DFT results

compound  symmetry  theory  remark  result
KMnO₂  P4̄m2, #115  DFT-r2SCAN  -  total magnetic moment per formula unit 1.0 μB
Mn3CuN  R-3m  DFT-PBEsol  not the ground state  magnetic moment 5.29 μB per formula unit
Cu₃GeS₄  I4̄2m, #121  DFT-r2SCAN  -  magnetic moment per formula unit 0.00 μB
CrNi2  P63/mmc  DFT-r2SCAN  doubtful; another spin order may be lower  total magnetic moment per formula unit 1.36 μB
BF3  Cmc21  r2SCAN+rVV10  -  magnetic moment per formula unit 0.00 μB
Cu2CoO4  C2/m  r2SCAN+U  -  net magnetic moment 0.00 μB/formula unit
Pu2Ir  P-62m  DFT-PBEsol  another spin order may be lower  total spin moment 11.14 μB/formula unit
Sr2PdGa  R3m  rev-vdW-DF2  -  total spin moment 0.00 μB per formula unit
F₈HfLi₄  Pnma, #62  DFT-r2SCAN  -  magnetic moment 0.00 μB per formula unit
La2Co3  Cmce  DFT-r2SCAN  -  net moment per formula unit 0.00 μB
O₆RuSr₂Zn  C2/m, #12  DFT-PBEsol  -  total spin moment 2.00 μB/formula unit
BeIr₂V  Fm3̄m, #225  DFT-r2SCAN  -  total magnetic moment 1.0 μB per formula unit
BaMnO2Se  Cmcm  DFT-r2SCAN  -  net moment 0.00 μB/formula unit
MnO₄V  Cmmm, #65  DFT (LDA)  -  magnetic moment 2.84 μB per formula unit
MgSe₄Zn₃  P4̄3m, #215  DFT-r2SCAN  -  magnetic moment 0.00 μB per formula unit
AlNa₅O₄  Pmmn, #59  DFT-PBE  -  net moment per formula unit 0.00 μB